{"compound": "WTi4", "space_group": "#87", "method": "EAM (force field)", "unit cell volume [Å³]": 173.1, "number of formula units Z": 2, "volume per atom [Å³]": 17.31}
{"compound": "CdGaSbS", "space_group": "R3m", "method": "DFT-LDA", "unit cell volume (hexagonal axes) [Å³]": 308.5, "number of atoms in the cell": 12}